CsHf$_6$Te$_2$ (I4/mmm) by r2SCAN+rVV10 → bulk modulus 70 GPa
BaRaCaSO$_6$ (F$\bar{4}$3m) by PET-MAD-S 1.6 (machine-learned potential) → bulk modulus 128 GPa
Ca$_2$LaInS$_4$ (P2/m) by MACE-MPA-0+D3(BJ) (machine-learned potential) → bulk modulus 40 GPa
V5Mo4Au (P4/mmm) by r2SCAN → bulk modulus 214 GPa
Pt3In2 (P63/mmc) by r2SCAN → bulk modulus 145 GPa
ZnGd$_3$O (R$\bar{3}$m), on the lattice of MgGd3O by SevenNet-0 (machine-learned potential) → bulk modulus 41 GPa
AuRhS$_2$ (P2/c) by r2SCAN → bulk modulus 115 GPa
CaBiF$_6$ (R$\bar{3}$) by r2SCAN → bulk modulus 7 GPa